- tetragonal Sc4Au3Zn in P4/mmm, No. 123: MACE-MPA-0 (machine-learned potential) ΔEf -0.70 eV/atom
- W3MoTe4Se4 in P3m1: r²SCAN+rVV10 tellurium 5p occupation number per atom 4.1, band center ε_5p − E_VBM of occupied Te states -3.27 eV, selenium 4p occupation number per atom 4.3, band center ε_4p − E_VBM of occupied Se states -4.00 eV
- tetragonal CsIn4Br5 in I4/m, No. 87: GGA-PBEsol mean electronic dielectric constant ε∞ 5.445, n_avg (long-wavelength limit, mean over directions) 2.333
- cubic TaCo2Zn in Fm-3m, No. 225: r²SCAN plasma energy ħω_p 3.76 eV, Fermi velocity vF (rms) 5.11 ×10⁵ m/s, bulk resistivity × electron mean free path 18.3 ×10⁻¹⁶ Ω m²
- β-barium orthotitanate: revPBE+D3 ΔEf -3.00 eV/atom; vs measured: formation enthalpy = -2233.4 kJ/mol (monoclinic, 298 K)
- monoclinic KCdB3O6 in C2/c, No. 15: HSE theoretical bandgap energy 5.57 eV
- AuInS2 in P63/mmc, at 300 K: r²SCAN 3rd-order/2nd-order force ratio in percent for thermal displacements with classical statistics 20, % of heat-carrying phonon scattering from 4ph processes 11, coherence contribution to lattice thermal conductivity in percent 1
- Ta5WRu6 in Immm: r²SCAN volumetric mass density 15.05 g cm⁻³, mean nearest-neighbor separation 2.644 Å, lattice constant a 4.290 Å, unit cell dimension b 6.931 Å, unit-cell edge length c 12.57 Å, mean distance d_avg of the 8 nearest atoms from the Ru site 2.752 Å
- ZnSeO3·H2O in P21/c, holes: r²SCAN+SOC peak τ-scaled power factor σS²/τ at 300 K 19 ×10¹⁰ W/(m K² s), peak τ-scaled power factor σS²/τ at 600 K 32 ×10¹⁰ W/(m K² s), peak τ-scaled power factor σS²/τ at 900 K 37 ×10¹⁰ W/(m K² s)
- hexagonal MoRu7 in P-6m2, No. 187: r²SCAN cell volume per atom 13.7 Å³ per atom
- trigonal CaMn2Sb2 in P-3m1, No. 164: r²SCAN+rVV10 and HSE06 high-frequency dielectric constant 9.85, lattice contribution to the static dielectric constant 3.96, refraction index 3.14, birefringence Δn 0.053, sub-bandgap reflectance 0.267, electronic polarizability volume 23.1 Å³ per formula unit
- MnV2O5 in Cmcm: r²SCAN+U modulus of rigidity (G) 65.3 GPa, elastic modulus 173 GPa, Poisson's coefficient ν 0.33, volumetric mass density 4.30 g cm⁻³, bulk modulus 165 GPa, universal elastic anisotropy index 0.37
- CaMnIrGe2 in I-4m2: r²SCAN electronic density of states near the Fermi level (within about 0.2 eV) 0.358 states/eV per atom, degree of spin polarisation around EF 13.45 %, maximum site-projected spin moment 3.333 μ_B
- rhombohedral InTeS2 in R-3m, No. 166, (11-20) slab, 5.7 Å slab: HSEsol theoretical bandgap energy 0.00 eV
- Rb2(PF6)F2 in C2/m: r²SCAN ΔEf -2.70 eV/atom
- monoclinic TlMoOI4 in C2, No. 5: r²SCAN+U+rVV10 shifted to the HSE06 gap theoretical energy difference ΔE (absorption onset minus band gap) 0.09 eV, energy at which direct absorption first reaches 10 per micrometre 1.97 eV, linear absorption coefficient (direct transitions, 589 nm) 11 per μm, ideal PCE at 0.5 μm absorber thickness (direct transitions only) 30.2 %